DFT results

According to r2SCAN, trigonal RhAgPtAl5 (No. 156) has a ρ of 7.131 g/cm3, an average nearest-neighbour interatomic distance of 2.532 Å, an a-axis lattice constant of 4.251 Å, a cell parameter along the c axis of 8.046 Å and a mean distance between the platinum site and the 14 closest atoms of 2.848 Å.
According to r2SCAN, tausonite (SrTiO3) has a ρ of 5.11 g/cm3, a formation energy with respect to competing phases of -46 meV atom⁻¹ and an energy of cohesion of 6.44 eV/atom. In the lab, SrTiO3 (Pm-3m) shows a density of 5.117 g/cm³ (single crystal).
According to r2SCAN, cubic Ni3MnS4 (No. 215) has a ρ of 4.41 g/cm3.
At the r2SCAN level, Ga2S3 (P63cm) shows a ρ of 2.75 g/cm3, a formation energy with respect to competing phases of 12 meV atom⁻¹ and an energy of cohesion of 3.69 eV/atom. In experiments on Ga2S3 (Cc), the cohesive energy is 3.92 eV per atom (heats of formation). In experiments on Ga2S3 (hexagonal), the density is 3.7 g/cm³.
According to r2SCAN, K2W2O7 (Cmce) has a ρ of 4.88 g/cm3, a formation energy with respect to competing phases of 28 meV atom⁻¹ and an energy of cohesion of 5.76 eV/atom.
According to r2SCAN, β-MoB2 has a ρ of 7.14 g/cm3, a formation energy with respect to competing phases of -51 meV atom⁻¹, an energy of cohesion of 6.45 eV/atom and an electronic density of states at the Fermi level N(E_F) of 0.30 per eV per atom. Measurements on it find a density of 7.12 g/cm³ (rhomb). Measurements on MoB2 (phase not stated) find a cohesive energy of 446.1 kcal/mol (derived from the formation enthalpy).
At the HSE06 level, TlY3N2 (P63/mmc) shows a ρ of 7.33 g/cm3 and a formation energy with respect to competing phases of 19 meV atom⁻¹.
At the r2SCAN level, ZrRhCu (P4/nmm) shows a ρ of 8.87 g/cm3, a formation energy with respect to competing phases of 125 meV atom⁻¹, an energy of cohesion of 5.46 eV/atom and an electronic density of states at the Fermi level N(E_F) of 0.55 per eV per atom.
At the r2SCAN+rVV10 level, monoclinic GeSb3O6 (No. 4) shows a ρ of 5.68 g/cm3, a formation energy with respect to competing phases of 95 meV atom⁻¹ and an energy of cohesion of 4.40 eV/atom.
At the r2SCAN+rVV10 level, amorphous Hf53Ti19Ta18Zr10 oxide (remark: a learned potential made the glass) shows a mass density of 7.747 g/cm3, a Young's modulus of 123.981 GPa, an average cation coordination number of 6.197, an average bond length of 2.058 Å and a formation energy relative to the pure elements of -3.502 eV/atom.
At the r2SCAN+rVV10 level, GeSeS (P-4) shows a ρ of 4.05 g/cm3, a formation energy with respect to competing phases of 3 meV atom⁻¹ and an energy of cohesion of 3.63 eV/atom. When GeSeS (β) is measured, the density is 3.6 g/cm³ (after shock compression).
At the HSE06 level, alpha-Sm2S3 (No. 62) (spin polarisation off) shows a ρ of 5.79 g/cm3. Measurements on Sm2S3 (α, Pnma) find a density of 5.8 g/cm³ (x-ray).
According to r2SCAN, tetragonal Fe2Pd3CuAl6 (No. 123) has a ρ of 6.78 g/cm3, a formation energy with respect to competing phases of 26 meV atom⁻¹, an energy of cohesion of 4.49 eV/atom and an electronic density of states at the Fermi level N(E_F) of 0.35 per eV per atom.
At the r2SCAN level, BaNb2Co2As4 (Pmna) shows a ρ of 6.11 g/cm3, a formation energy with respect to competing phases of 65 meV atom⁻¹, an energy of cohesion of 4.62 eV/atom and an electronic density of states at the Fermi level N(E_F) of 0.32 per eV per atom.
At the r2SCAN+rVV10 level, Sn–Mg–Zn–O glass (27.8 at.% Sn, 5.8 at.% Mg, 2.5 at.% Zn and 63.9 at.% O) (remark: a learned potential made the glass) shows a mass density of 6.118 g/cm3, a Young's modulus of 124.007 GPa, an average cation coordination number of 5.642, an average bond length of 2.064 Å and a formation energy relative to the pure elements of -1.872 eV/atom.
At the r2SCAN level, orthorhombic ZrBe (No. 63) shows a ρ of 5.12 g/cm3, a formation energy with respect to competing phases of 64 meV atom⁻¹, an energy of cohesion of 4.83 eV/atom and an electronic density of states at the Fermi level N(E_F) of 0.75 per eV per atom.
According to r2SCAN+rVV10, SiTeSe glass (atomic ratio Si:Te:Se = 47:27:26) (remark: a learned potential made the glass) has a mass density of 3.73 g/cm3.
According to r2SCAN+rVV10, GeTeSe glass (atomic ratio Ge:Te:Se = 23:38:39) (remark: a learned potential made the glass) has a mass density of 4.787 g/cm3, a Young's modulus of 16.892 GPa, an average number of nearest neighbors per atom of 2.513, an average bond length of 2.521 Å and a formation energy relative to the pure elements of -0.067 eV/atom.
According to r2SCAN+rVV10, orthorhombic CoNbTe2 (No. 64) has a ρ of 7.44 g/cm3.
According to r2SCAN, monoclinic Ba3Sn3N4 (No. 5) (spin polarisation off) has a ρ of 5.69 g/cm3, an energy of cohesion of 3.98 eV/atom and an electronic density of states at the Fermi level N(E_F) of 0.031 per eV per atom.
According to r2SCAN, tetragonal TiPt2Al7 (No. 139) has a ρ of 6.30 g/cm3, an energy of cohesion of 4.87 eV/atom and an electronic density of states at the Fermi level N(E_F) of 0.315 per eV per atom.
According to r2SCAN, orthorhombic Ca2Ir2Zn (No. 71) has a ρ of 8.62 g/cm3, a formation energy with respect to competing phases of 25 meV atom⁻¹, an energy of cohesion of 4.47 eV/atom and an electronic density of states at the Fermi level N(E_F) of 0.44 per eV per atom.
According to r2SCAN+rVV10, orthorhombic Sr2MnAs2 (No. 72) has a ρ of 4.69 g/cm3, a formation energy with respect to competing phases of -42 meV atom⁻¹ and an energy of cohesion of 3.88 eV/atom.
At the r2SCAN+rVV10 level, amorphous Ge41As21Se38 (remark: a learned potential made the glass) shows a mass density of 4.746 g/cm3, a Young's modulus of 32.269 GPa, an average number of nearest neighbors per atom of 3.030, an average bond length of 2.454 Å and a formation energy relative to the pure elements of -0.062 eV/atom.